First-principles data

Task: estimate the r2SCAN result for tetragonal MgTa$_2$Mn (P4/mmm, no. 123).
Answer: density 10.41 g/cm³, ΔE vs. competing phases 79 meV atom⁻¹, cohesion energy 5.20 eV per atom and density of states at the Fermi level 0.49 per eV per atom

Q: What does r2SCAN+rVV10 give for a-Ga$_5$Sb$_{57}$Se$_{38}$ (at.%) (remark: a learned potential made the glass)?
A: The density is 5.57 g/cm³.

Task: estimate the r2SCAN result for tetragonal Cu$_2$InBS$_4$ (I$\bar{4}$, no. 82).
Answer: density 4.529 g/cm³, mean NN distance 2.106 Å, lattice parameter along the a axis 5.220 Å, c lattice constant 10.25 Å, mean In–neighbor distance (4 nearest neighbors) 2.464 Å and mean B–neighbor distance (4 nearest neighbors) 1.951 Å

Task: estimate the r2SCAN+rVV10 result for hexagonal Ca$_2$CuAsTe (P6$_3$/mmc, no. 194).
Answer: density 4.78 g/cm³, ΔE vs. competing phases 29 meV atom⁻¹ and cohesion energy 4.14 eV per atom